Na₂BiNbO₆ (P2₁/c) was studied in r2SCAN meta-GGA, where its volume of the unit cell (Z = 2) equals 244.8 Å³.
MgBeSi₂P₄ (I-4) was studied in r²SCAN+rVV10, where its unit-cell volume (16 atoms) equals 298.6 Å³.
Within PW91, Sr2NbZrO6 (P4/mmm) is found to have a conventional cell volume (10 atoms) of 140.1 Å³.
Within r²SCAN+rVV10, Sr₃Ca₃SnS₈ (R-3m) is found to have a unit cell volume (hexagonal axes, Z = 3) of 1169 Å³.